compound	space group	system	functional	remark	result
NiCu6Ga	I4/mmm	-	DFT (r2SCAN)	-	Drude plasma frequency 6.98 eV; rms electron group velocity at E_F 7.84 ×10⁵ m/s; figure of merit ρ_0λ 8.30 ×10⁻¹⁶ Ω m²; minimum unscreened plasma frequency 6.09 eV; Drude plasma energy (maximum over directions) 7.38 eV; resistivity scaling figure of merit ρλ for the best axis 7.64 ×10⁻¹⁶ Ω m²
ordered Hf0.5Zr0.5Zn6In	I4/mmm	keeping the HfZrPd12In2 lattice	MACE-MPA-0 (machine-learned potential)	-	polycrystalline shear modulus in the Voigt-Reuss-Hill approximation 17.53 GPa; modulus of elasticity (Hill average) 49.38 GPa; c11 169.1 GPa; c12 60.29 GPa; c13 69.02 GPa; c33 98.94 GPa
In2AlN3	Cmc21	In-site Fe	r²SCAN with HSE06 band edges	-	E_CBM - E(2+/3+) 2.01 eV; E_CBM - E(+/2+) 1.81 eV; E(0/+) - E_VBM 0.54 eV; E_CBM - E(0/+) 1.52 eV
YCo4Al8	I4/mmm	-	DFT (r2SCAN)	-	L* 73; a* coordinate in CIELAB color space 3; b* -3; colour coordinate C* (CIELAB) 5
WPt2Cu	P4/mmm	+1.5% (100) biaxial strain, out-of-plane dimension fixed	PET-OMAD-S (machine-learned potential)	without LO-TO splitting	maximum zone-center phonon frequency (no LO-TO splitting) 191 1/cm
ScAgAuZn	F-43m	-	DFT (r2SCAN)	-	spectral position of the reflectivity minimum 440 nm; reflectance R(λ_dip) 32 %
CuAu-ordered GaSb0.5As0.5	-	As on the Sb site, growth conditions giving the lowest defect formation energy	r²SCAN+rVV10 with HSE06 band edges	-	defect formation energy at the valence band maximum (q = 0) -0.10 eV
Y2FeNiSi4	Amm2	-	DFT (r2SCAN)	-	V_zz at the Fe nucleus -3.27 ×10²¹ V/m²; iron electric field gradient (EFG) asymmetry parameter 0.16; V_zz at the Ni nucleus 0.36 ×10²¹ V/m²; nickel electric field gradient (EFG) asymmetry parameter 0.81; magnitude of the Ni quadrupole coupling constant 1.41 MHz; position of the highest-frequency peak in the nickel NQR spectrum 0.781 MHz
siderotil (FeSO4·5H2O)	-	(01-1) face	r²SCAN+rVV10	-	surface ionization energy 3.4 eV
HfTiPd	P4/mmm	-	DFT (r2SCAN)	-	Im ε_inter at ħω = 3 eV 11; Im ε_inter at ħω = 5 eV 9.9
ZnSnAsSb	R3m	-	TM	-	DOS within ~0.2 eV of E_F 0.032 states/eV per atom
Ba3ThSe7	Imm2	-	r²SCAN+rVV10 and r²SCAN	-	Frohlich constant for electrons 1.79; electron polaron binding energy 38 meV; electron polaron effective mass 0.68 mₑ; Fröhlich polaron coupling constant for holes 2.42; polaronic binding energy of a hole 52 meV; effective mass of the hole polaron 1.9 mₑ